DFT results

Q: What does r2SCAN+rVV10 give for the GaF₃(011̄2)/TcP₃(100) interface?
A: The ideal work of separation is 0.993 J/m², the d_min (film–substrate) is 2.20 angstrom and the dipole potential step across the interface is 2.52 eV.

Q: What does r2SCAN+rVV10 give for SrIn₂Se₄ (space group Cccm) (at 300 K)?
A: The κL ∥ a (within one 100 nm grain) is 1.9 W m⁻¹ K⁻¹, the phonon thermal conductivity in the b direction inside one 100 nm grain is 1.0 W m⁻¹ K⁻¹ and the c-axis κph within one 100 nm crystallite is 1.0 W m⁻¹ K⁻¹.

Task: estimate the DFT (r2SCAN) result for YSc3 (space group P63/mmc).
Answer: Drude plasma energy ħΩ_p 2.62 eV, root mean square (RMS) electron velocity on the Fermi surface 2.93 ×10⁵ m/s, ρ0 × λ 22.1 ×10⁻¹⁶ Ω m², minimum unscreened plasma frequency 2.10 eV, maximum plasma frequency 3.43 eV and resistivity scaling figure of merit ρλ for the best axis 13.3 ×10⁻¹⁶ Ω m²

Q: What does r2SCAN with HSE06 band edges give for Ni_Cu in Na₂Cu₄S₃ (space group C2/m) (site 4i at 0.47 0 0.87, in the growth that favours it most) (remark: further charges may be stable)?
A: The formation energy E_f of the defect with charge +1 for a Fermi level at the top of the valence band is 1.11 eV, the formation energy E_f of the defect with charge 0 for a Fermi level at the top of the valence band is 0.29 eV and the formation energy E_f of the defect with charge -1 for a Fermi level at the top of the valence band is 1.30 eV.

Q: What does DFT (r2SCAN) give for Lu₂MgS₄ (space group Fd3̄m)?
A: The energy above the ground-state hull is 0.0 meV per atom, the cohesive energy of the solid is 5.32 eV per atom and the density ρ is 5.08 g cm⁻³.

Task: estimate the DFT (r2SCAN) result for ScRh on top of GaAs(001).
Answer: energy per unit interface area 0.55 J/m²

Q: What does DFT (r2SCAN) give for Er₂Si₂O₇ (space group P2₁/c) (remark: 4f levels left out)?
A: The energy above the ground-state hull is 0.0 meV per atom and the density ρ is 6.03 g cm⁻³.
As measured, it has a density of 5.85 g/cm³ (directly measured density).

Q: What does DFT (r2SCAN) give for ScPt₆Sb (space group P4/mmm)?
A: The mean net atomic charge of Sc from Bader analysis is 1.74 e, the mean net atomic charge of Pt from Bader analysis is -0.46 e and the mean net atomic charge of Sb from Bader analysis is 1.04 e.

Task: estimate the DFT (r2SCAN) result for La₂Pt₄AlGe₃ (space group P4̄m2).
Answer: ε″ (interband, 3 eV) 8.6 and ε″ (interband, 5 eV) 8.5

Q: What does DFT (r2SCAN) give for Cu₂Ti₃O₈ (space group C2/m)?
A: The cell volume per atom is 10.8 Å^3/atom.

Q: What does r2SCAN+rVV10 give for AlH₂P₃O₁₀·2H₂O (space group P2/c)?
A: The principal EFG component Vzz at the Al site is 0.57 ×10²¹ V/m², the EFG asymmetry parameter η at the Al site is 0.26, the abs(CQ) for Al is 2.02 MHz and the max. NQR freq. (Al) is 0.597 MHz.

Q: What does DFT (r2SCAN) give for La₂RhIr₃P₄ (space group P4̄m2)?
A: The DOS at the Fermi level is 0.50 per eV per atom.